Calculated properties

- BaLa3As3S in No. 63: DFT-r2SCAN total magnetic moment 0.00 μB per formula unit
- Cu2AlTe3 in Imm2: DFT-r2SCAN magnetic moment 0.00 μB/formula unit